{"formula": "ordered Hf2.5Ti1.5Cr3", "sg": "Pm", "xc": "r2SCAN", "mean distance from the Cr site to its 14 nearest neighbours [Å]": 2.939}